Simulation summary

Fe1 Ge1 O1 Se1 in No. 29 by r2SCAN+rVV10 -> net magnetization 0.00 μ_B/atom
Cu1 Nb5 in No. 123 by PBEsol -> net magnetization 0.00 μ_B/atom
Br6 Na3 Sc1 in No. 14 by r2SCAN+rVV10 -> net magnetization 0.00 μ_B/atom
double perovskite Ba2YBiO6 in No. 225 by r2SCAN -> net magnetization 0.00 μ_B/atom
Br6 Eu1 Fr2 Li1 in No. 225 by r2SCAN+rVV10 -> net magnetization 0.00 μ_B/atom
Ge1 Se2 in No. 43 by r2SCAN+rVV10 -> net magnetization 0.00 μ_B/atom
ordered Mg0.4Cd0.6Se in No. 119 by r2SCAN+rVV10 -> net magnetization 0.00 μ_B/atom
Ti4Ni2Ga5 in P2/m by r2SCAN -> net magnetization 0.00 μ_B/atom